Calculated properties

r2SCAN+rVV10 predicts that P63/mmc MoS2(0001) on R-3m CdCN2(11-20) has a work of separation of 0.366 J/m², a shortest distance across of 2.92 Å and an interface dipole of -0.156 eV.
r2SCAN+rVV10 gives P21/c NdPO4(001) grown on F-43m ErNiSb(110) a work of separation of 1.43 J/m², a shortest distance across of 2.17 Å and an interface dipole of 0.0162 eV.
r2SCAN+rVV10 gives P42/mnm MnF2(100) on P-4m2 InGaP2(100) [zincblende (110)] a work of separation of 0.55 J/m², a shortest distance across of 1.90 Å and an interface dipole of 0.79 eV.
r2SCAN+rVV10 predicts that P-3c1 Mg4Nb2O9(0001) grown on P63/mmc SrCuAs(0001) has a work of separation of 1.84 J/m² and a shortest distance across of 2.43 Å.
r2SCAN+rVV10 gives a film of Cu(001) on SiO2(0001) (quartz type) (remark: this method failed a lab check: a work of adhesion's change between two substrates) a work of separation of 0.330 J/m², a work of adhesion (at most twice the metal's surface energy) of 0.329 J/m² and a contact angle of 147 degrees. Experimentally, Cu on SiO2 has a work of adhesion of 1.44 J/m² (1273 K, solid metal, contact angle).
r2SCAN+rVV10 predicts that P6/mmm YSi2(11-20) grown on P63mc PbI2(0001) [4H polytype] (remark: this method failed a lab check: work of separation) has a work of separation of 0.343 J/m².
r2SCAN+rVV10 predicts that P-6m2 TaN(10-10) grown on Cmcm YGe3(001) has a work of separation of 1.17 J/m², a shortest distance across of 2.05 Å and a contact potential of 1.38 eV.
r2SCAN+rVV10 predicts that Fm-3m Al(111) on I4/mcm Ta2Ni(101), fit 3 has a work of separation of 4.27 J/m², a shortest distance across of 2.29 Å and a contact potential of -0.306 eV.
r2SCAN+rVV10 predicts that P213 PtAl(110) on Fm-3m SnF3(110) (remark: this method failed a lab check: work of separation) has a work of separation of 1.81 J/m².
r2SCAN+rVV10 gives Pm-3m PrMg(110) grown on F-43m ZnS(110) (remark: this method failed a lab check: work of separation) a work of separation of 1.88 J/m².
r2SCAN+rVV10 predicts that P63/mmc Zr2N2S(0001) grown on P-3m1 CaMg2As2(0001) has a work of separation of 0.985 J/m², a shortest distance across of 2.15 Å and an interface dipole of 0.628 eV.
r2SCAN+rVV10 predicts that Fm-3m CaS(100) grown on P21/c La2SiO5(10-1) has a work of separation of 0.883 J/m², a shortest distance across of 2.25 Å and an interface dipole of 0.225 eV.
r2SCAN+rVV10 predicts that R-3c Zr3O(0001) grown on Pmmn Cu3Al(001) has a work of separation of 3.65 J/m², a shortest distance across of 2.52 Å and a contact potential of -0.505 eV.
r2SCAN+rVV10 gives P-4m2 Ga2AsP(100) [zincblende (110)] grown on R-3m Bi2Te2Se(0001) a work of separation of 0.29 J/m² and a shortest distance across of 3.25 Å.
r2SCAN+rVV10 predicts that P-421c Pd4Se(100) on Pca21 ZrO2(210), fit 2 (remark: this method failed a lab check: work of separation) has a work of separation of 1.59 J/m².
r2SCAN+rVV10 predicts that Imma Zn2SnO4(101) [spinel (111)] on P63/mmc K3Bi(0001) has a work of separation of 1.39 J/m², a shortest distance across of 2.49 Å and an interface dipole of 2.17 eV.
r2SCAN+rVV10 gives Fm-3m ZrN(100) grown on C2/c Pd5B2(11-1) a work of separation of 2.50 J/m², a shortest distance across of 2.15 Å and a contact potential of -2.73 eV.
r2SCAN+rVV10 predicts that Fm-3m YB12(110) grown on F-43m NiMnSb(110) has a work of separation of 2.98 J/m², a shortest distance across of 2.07 Å and a contact potential of 0.97 eV.
r2SCAN+rVV10 predicts that a film of Pt(111) on fluorite-type NiSi2(110) (remark: this method failed its lab check) has a work of separation of 3.95 J/m², a work of adhesion (at most twice the metal's surface energy) of 3.95 J/m² and a contact angle of 28 degrees.
r2SCAN+rVV10 gives I41/amd YSi2(101) grown on Pnma TiSi(110) a work of separation of 2.34 J/m², a shortest distance across of 2.37 Å and a contact potential of -0.723 eV.
r2SCAN+rVV10 predicts that I4/mmm Li2CN2(101) grown on P4mm BaTiO3(110) has a work of separation of 0.693 J/m², a shortest distance across of 1.81 Å and an interface dipole of -0.973 eV.
r2SCAN+rVV10 predicts that I41/amd BaCu2O2(100) on Ibam SiSe2(100) has a work of separation of 0.31 J/m², a shortest distance across of 2.30 Å and an interface dipole of -0.15 eV.
r2SCAN+rVV10 predicts that P6/mmm ZrB2(0001) grown on P63mc AlN(11-20), lattice match 4 (remark: this method failed a lab check: work of separation) has a work of separation of 2.81 J/m².
r2SCAN+rVV10 gives Fm-3m SrF2(110) grown on Fd-3m Ca2Nb2O7(110) a work of separation of 0.63 J/m², a shortest distance across of 2.10 Å and an interface dipole of -1.29 eV.